When Cs3HBr2 (P-3m1) is calculated with r2SCAN+rVV10, the energy above the convex hull is 44 meV atom⁻¹, the cohesive energy per atom is 2.70 eV per atom and the crystal density is 3.72 g cm⁻³.